Simulation summary

* tetragonal Ba8Bi4H2O (#139): r²SCAN + spin-orbit coupling (remark: The undoped crystal's own electrons and holes change the coefficient by 10 μV/K or more up to 10¹⁸ per cm³ at 600 K and up to 10¹⁹ at 900 K, and the second set's often at heavier doping and lower temperature too. Those values hang on the gap, and on giving electrons and holes the same relaxation time. r2SCAN usually makes a gap too narrow) thermopower of the undoped material at 600 K assuming DOS-proportional scattering 82 μV K⁻¹, thermopower of the undoped material at 900 K assuming DOS-proportional scattering 110 μV K⁻¹